Crystal	Symmetry	Case	Functional	Result
CdSbSe2I	C2/m, No. 12	(110)-oriented surface, 7.9-Å-thick slab	DFT-HSE06	mean distance to the nearest neighbour 2.640 Å; distance between the film's outermost nuclei 7.736 Å; shortest distance between two atoms 2.578 Å
SiAsSe3	R-3, No. 148	-	GW (G0W0 from r2SCAN)	theoretical band gap 2.04 eV
Co2CrS4	Imma, No. 74	-	DFT-HSE06	theoretical least direct gap 1.80 eV
BaCaTiF7	P21/c, No. 14	-	r2SCAN+U	energy above hull 25 meV/atom; density 4.10 g/cm³